First-principles data

Task: estimate the HSE06 result for Ti2V3Mo2 [C2/m].
Answer: calculated VBM–CBM gap 0.00 eV

Q: What does r2SCAN shifted to the HSE06 gap give for As2GdK2O8Rb [P-3m1]?
A: The refractive index in the long-wavelength limit is 1.68, the high-frequency relative permittivity is 2.81, the n(589 nm) is 1.70, the long-wavelength birefringence is 0.026, the birefringence value (Δn) at λ = 589 nm is 0.027 and the νd is 53.

Q: What does r2SCAN+rVV10 give for BiS2Sc [P2/c]?
A: The resistivity × MFP, worst axis is 807 ×10⁻¹⁶ Ω m².

Task: estimate the HSE06 result for a Ru_Fe center in FeMoV2 [Fm-3m] (substituted fraction x = 1/8).
Answer: substitution energy E_sub -2.07 eV

Q: What does r2SCAN give for Li6O6U [R-3m]?
A: The elastic shear modulus is 42.1 GPa, the Young's modulus (Y) is 108 GPa, the Poisson ratio is 0.29, the ρ is 4.20 g/cc, the bulk modulus is 84.0 GPa and the universal elastic anisotropy (AU) is 1.1.

Task: estimate the r2SCAN+rVV10 result for Bi2Ge3S6 [R3m].
Answer: volume 22.9 Å3/atom

Task: estimate the HSE06 result for PbPt(SO4)2 [C2/m].
Answer: calculated VBM–CBM gap 3.71 eV

Task: estimate the r2SCAN+rVV10 result for amorphous Hf51Ba28Ti21 oxide (remark: a learned potential made the glass).
Answer: harmonic vibrational heat capacity per unit mass at 500 K 0.366 kJ/(kg K) and harmonic vibrational heat capacity per unit mass at 600 K 0.378 kJ/(kg K)

Task: estimate the r2SCAN+rVV10 result for Na2Ca3I8 [C2/m].
Answer: principal EFG component Vzz at the Na site 0.22 ×10²¹ V/m², η of the EFG at Na 0.11, absolute value of eQV_zz/h at the sodium nucleus 0.548 MHz and highest NQR transition frequency for Na 0.275 MHz

Q: What does r2SCAN+U give for CuFeInO4 [Cm]?
A: The bulk modulus B0 is 166 GPa.

Q: What does r2SCAN+rVV10 give for TaC (100)/trigonal Si3N4 (10-10)?
A: The minimum atom–atom distance between film and substrate is 1.82 angstrom and the interface dipole Δ is -0.30 eV.

Q: What does r2SCAN+rVV10 give for LaSb2Sr2 [P-3m1]?
A: The unscreened Drude plasma frequency ħω_p is 1.85 eV, the minimum unscreened plasma energy over polarizations is 1.70 eV, the ħω of the lowest plasmon is 12.14 eV, the opaque-surface solar absorptance α_sol is 68 %, the fraction of daylight transmitted by a 10-nm-thick film is 37 % and the hyperbolic window width is 0.00 eV.